monoclinic Ca2InRhO6 [P21/c] by hybrid DFT (HSE06) → computed E_g 1.38 eV
trigonal SrPb2Te3 [P-3m1] by rev-vdW-DF2 → lowest optical phonon frequency at Γ (imaginary shown as negative) 42.10 cm⁻¹